{"compound": "CsCu₂ICl₂", "space_group": "P2₁/m, monoclinic", "method": "r²SCAN+rVV10", "first-order pressure coefficient of the electronic gap [meV/GPa]": 81.1, "computed ∂Eg/∂(ln V) [eV]": -1.46, "computed logarithmic volume derivative of the minimum direct bandgap [eV]": -1.46, "modulus of hydrostatic compression [GPa]": 18.0}
{"compound": "Ag₂HgSiTe₂Se₂", "space_group": "C2, monoclinic", "method": "r²SCAN+rVV10", "first-order pressure coefficient of the electronic gap [meV/GPa]": 180, "computed ∂Eg/∂(ln V) [eV]": -6.13, "computed logarithmic volume derivative of the minimum direct bandgap [eV]": -6.13, "modulus of hydrostatic compression [GPa]": 34.2}
{"compound": "nickel titanate", "space_group": "P1, triclinic", "method": "r²SCAN+U", "first-order pressure coefficient of the electronic gap [meV/GPa]": -12.1, "computed ∂Eg/∂(ln V) [eV]": 2.40, "computed logarithmic volume derivative of the minimum direct bandgap [eV]": 1.93, "slope of ln(magnetic moment) vs. ln(volume)": 0.03, "modulus of hydrostatic compression [GPa]": 199}
{"compound": "C₁₆H₁₂BrNO", "space_group": "P-1, triclinic", "method": "r²SCAN+rVV10", "first-order pressure coefficient of the electronic gap [meV/GPa]": -118, "computed ∂Eg/∂(ln V) [eV]": 1.36, "computed logarithmic volume derivative of the minimum direct bandgap [eV]": 1.36, "modulus of hydrostatic compression [GPa]": 11.6}